Simulation summary

Calculations on Ni5 Pd2 Pt1 in Cmmm, orthorhombic with r2SCAN meta-GGA yield a density of states within about 0.2 eV of the Fermi level of 1.206 states/eV per atom, a spin polarisation near the Fermi level of -76.49 % and a largest spin moment on one atom of 0.878 μB.

With r²SCAN+U, we obtain for Mn2FeF6 in Cmmm a largest atomic moment of 4.25 μB, a magnetisation of 0.10 T and a lead of parallel spins over the best other order of -20 meV per magnetic atom.

In experiments on GaSb0.25As0.75 (alloy, F-43m), the band gap is 1.08 eV (film, 300 K, photoemission). With DFT (PBE), we obtain for ordered GaSb₀.₂₅As₀.₇₅ in P4̄3m, cubic a calculated band gap of 0.00 eV.

With a learned potential, on a structure that the potential relaxed and DFT didn't, we obtain for Co1 Ni1 O4 Sm1 in P2/m, monoclinic a volume by a learned potential, on a structure that it relaxed and DFT didn't of 11.68 Å³ per atom, a formation energy by a learned potential, on a structure that it relaxed and DFT didn't of -2.041 eV per atom and an energy above rivals by a learned potential, on a structure that it relaxed and DFT didn't of 171 meV per atom.

Calculations on Cl18 Er3 Na3 Sm2 in Pm, monoclinic with r²SCAN+rVV10 yield a volume of 22.6 Å³/atom.

With r2SCAN meta-GGA, we obtain for Al1 Ru2 Ta3 in P4/mmm, tetragonal a volume of 16.2 Å³/atom.

Calculations on Cd3 V1 in I4/mmm, tetragonal with DFT (PBEsol) yield an energy of formation of 0.30 eV/atom.

Calculations on Cl1 F13 P2 Sr2 in C2, monoclinic with r2SCAN meta-GGA yield an energy of formation of -3.19 eV/atom.

With r²SCAN+rVV10, we obtain for H2 Na1 P1 Se4 in Fdd2, orthorhombic a volume of 22.4 Å³/atom.

With r2SCAN meta-GGA, we obtain for fluorite-type LuH₂ a density of states within about 0.2 eV of the Fermi level of 0.181 states/eV per atom, a mean Fermi velocity of 7.697 10⁵ m/s, a Drude plasma energy (mean over directions) of 5.270 eV and a resistivity times mean free path, ρλ (mean over directions) of 13.91 10⁻¹⁶ Ω m².

As measured, BaTiO3 (tetragonal, P4mm) at ambient pressure has a smallest direct gap of 3.13 eV (single crystal, 298 K, from k^2 extrapolation, optical absorption edge). With GW (G₀W₀@LDA), we obtain for rhombohedral BaTiO₃ in R3m, rhombohedral (under an applied pressure of 5 GPa) a calculated smallest direct gap of 3.719 eV.

Calculations on C2 Ta1 W1 in Pmm2, orthorhombic with PET-MAD-S 1.6 (machine-learned potential) yield a volume of 11.0 Å³/atom.

With r²SCAN+rVV10, we obtain for Ag1 Ba2 Cl1 O2 in R3̄m, rhombohedral a density of 4.87 g/cm³, an energy above competing phases of 22 meV/atom and a cohesive energy of 4.72 eV/atom.

With DFT (PBE), we obtain for ordered Sc₀.₅In₀.₅N in R3̄m, rhombohedral ((0001)-plane biaxial strain: +1%) a calculated band gap of 1.81 eV.

With r2SCAN meta-GGA, we obtain for B1 Cs1 S2 in R3̄c, rhombohedral a density of 2.77 g/cm³, an energy above competing phases of -59 meV/atom and a cohesive energy of 4.24 eV/atom.

As measured, MnV2O4 (spinel, Fd-3m) has a saturation moment per atom of 0.293 μB. Calculations on MnV2O4 in I41/a with r²SCAN+U yield a largest atomic moment of 4.02 μB, a magnetisation of 0.15 T and a lead of parallel spins over the best other order of -27 meV per magnetic atom.

With DFT (PBEsol), we obtain for Cu1 S4 Sm2 in I4/mmm, tetragonal an energy of formation of -1.32 eV/atom.

With DFT-LDA, we obtain for C1 Hf1 Mo1 in P3m1, trigonal a volume of 13.5 Å³/atom.

Calculations on Bi1 Ga2 Sb1 in R3m, rhombohedral with DFT (PBE) yield a net moment of 0.00 μB/atom.

In the lab, Na (Im-3m) shows a plasma energy of 5.91 eV (from optical plasma edge, core polarisation neglected). In the lab, Na (bcc, Im-3m) shows a plasma energy of 5.71 eV (optical). Calculations on hcp Na with DFT (PBEsol) yield a density of states within about 0.2 eV of the Fermi level of 0.467 states/eV per atom, a mean Fermi velocity of 10.51 10⁵ m/s, a Drude plasma energy (mean over directions) of 6.040 eV, a Drude plasma energy (in the basal plane) of 6.038 eV, a Drude plasma energy (along c) of 6.044 eV and a resistivity times mean free path, ρλ (mean over directions) of 13.92 10⁻¹⁶ Ω m².

With r²SCAN+rVV10, we obtain for Bi2 Cd1 S4 in C2/m, monoclinic a density of 6.41 g/cm³, an energy above competing phases of -2 meV/atom and a cohesive energy of 3.23 eV/atom.

Calculations on Al1 Ge1 Si1 Th1 in P3̄m1, trigonal with r2SCAN meta-GGA yield an energy of formation of -0.42 eV/atom.

With PBE+U, we obtain for F1 O3 Rb2 V1 in Pnma, orthorhombic a largest spin moment on one atom of 0.000 μB.

Experiment gives TlCdF3 (Pm-3m) a density of 7.309 g/cm³ (perovskite (cubic), 298 K, X-ray). With r2SCAN meta-GGA, we obtain for cubic perovskite TlCdF₃ a density of 7.24 g/cm³, an energy above competing phases of 8 meV/atom and a cohesive energy of 3.41 eV/atom.